Calculated properties

- MgTiN2 (Pnma): r2SCAN volume of the unit cell (16 atoms) 183.0 Å³
- NbC (P63/mmc): optB88-vdW cell volume V 53.60 Å³, number of formula units Z 2
- LiMg7 (#187): MEAM (force field) unit cell volume (8 atoms) 182.2 Å³
- C3Si (#160): MACE-MPA-0 (machine-learned potential) unit cell volume (hexagonal axes) 99.30 Å³, number of formula units Z 3
- C (P43212): CHGNet 0.3.0 (machine-learned potential) conventional cell volume 70.96 Å³, number of atoms in the cell 12
- SiSn (#194): PBEsol cell volume V 87.49 Å³, number of formula units Z 2
- ScRhGe (#62): r2SCAN volume of the unit cell (12 atoms) 199.7 Å³, volume per atom 16.64 Å³
- wurtzite copper monochloride (#186): PBE conventional cell volume 79.91 Å³, number of formula units Z 2
- CuSiO3·H2O (R-3): BLYP unit cell volume (hexagonal axes) 1525 Å³, number of atoms in the cell 144
- LaZnGa3 (I4mm): PBEsol volume of the unit cell 193.2 Å³, number of formula units Z 2
- B4PAs2Sb (#25): PET-OMat-S (machine-learned potential) unit-cell volume (Z = 1) 115.3 Å³
- rhodium(III) oxide hydroxide (RhO2H) (#198): r2SCAN+D4 volume of the conventional unit cell 123.8 Å³, number of formula units Z 4, volume per atom 7.740 Å³
- ZrTi2N3 (#12): CHGNet 0.3.0 (machine-learned potential) unit cell volume (Z = 4) 252.5 Å³
- MgTa4N3 (#2): r2SCAN unit cell volume 301.2 Å³, number of formula units Z 3
- Ca2Pd2Sn (C2/c): r2SCAN volume of the unit cell 456.8 Å³, number of formula units Z 4
- PdNi5 (#187): EAM (force field) cell volume V 70.57 Å³, number of atoms in the cell 6
- SnCN2 (P63/mmc): WC conventional cell volume (Z = 2) 131.5 Å³
- Na4Ga3Ge3O12(OH) (#161): r2SCAN unit cell volume (hexagonal axes) 2160 Å³, number of formula units Z 6
- zinc blende SiGe: GFN1-xTB (tight binding) volume of the unit cell 185.2 Å³, number of formula units Z 4
- strontium zirconium trioxide (SrZrO3) (#167): r2SCAN volume of the unit cell (hexagonal axes, Z = 6) 418.5 Å³, volume per atom 13.95 Å³
- CaAgBi (P-6m2): r2SCAN cell volume V (9 atoms) 247.6 Å³
- LaAmZr2O7 (Imma): r2SCAN volume of the unit cell 619.1 Å³, number of formula units Z 4
- PdAuSn8 (C222): PBE unit cell volume 512.7 Å³, number of atoms in the cell 20, volume per atom 25.64 Å³
- C14H8Fe2N6O4S4 (P-1): HSE06+D3 volume of the conventional unit cell 503.3 Å³, number of atoms in the cell 38